First-principles data

monoclinic BiIn$_{31}$Se$_{32}$S$_{16}$ [Cm]
functional: HSEsol
total magnetic moment: 0.00 μB per formula unit

trigonal Hf$_{4}$CN [P-3m1]
functional: DFT-r2SCAN
remark: the magnetic order is undecided
total magnetic moment: 0.57 μB per formula unit

monoclinic rubidium hexatitanate (Rb$_{2}$Ti$_{6}$O$_{13}$) [C2/m]
functional: DFT-r2SCAN
total magnetic moment: 0.00 μB per formula unit

orthorhombic MnFe$_{2}$B$_{4}$ [Immm]
functional: r2SCAN+rVV10
total magnetic moment: 0.00 μB per formula unit

cubic FePtPd$_{2}$ [Fm-3m]
functional: BLYP
remark: another spin order may be lower
total magnetic moment: 3.97 μB per formula unit

PbVS3 [P63/mmc]
functional: DFT-HSE06
remark: another spin order may be lower
total magnetic moment: 1.00 μB per formula unit

trigonal W$_{3}$Sn$_{2}$ [P-3m1]
functional: DFT-r2SCAN
total magnetic moment: 0.00 μB per formula unit

CoBO2F [C2]
functional: r2SCAN+rVV10
total magnetic moment: 0.00 μB per formula unit